DFT results

1. m-ZrO2, N–Cl complex (NO–ClO): PBE0 acceptor level (−1/0) above Ev 5.36 eV
2. ZrBr4 (space group No. 15): r²SCAN+rVV10 electron density-of-states effective mass 4.0 m0, Nc at 300 K 2e+20 cm^-3, E_CB2 − E_CB1 0.00 eV, effective mass of holes 1.7 m0, hole DOS effective mass 2.0 m0, Nv at 300 K 7.2e+19 cm^-3